{"formula": "MnCo5Sb", "sg": "P4/mmm, No. 123", "xc": "GGA-PBEsol", "remark": "doubtful: the cells may be in different spin or electronic states, so their differences needn't come from the stated change", "total spin moment per formula unit [μB]": 0.13}
{"formula": "L21 Ru2MnGa", "xc": "GGA-PBEsol", "remark": "not the ground state", "net moment [μB/formula unit]": 2.2}
{"formula": "Ga3AlTeSe3", "sg": "Cm", "xc": "r²SCAN+D4", "total magnetic moment per formula unit [Bohr magnetons]": 0.00}
{"formula": "Ti2PTe2", "sg": "R-3m, No. 166", "xc": "HSE06+D3", "magnetic moment [μB per formula unit]": 0.00}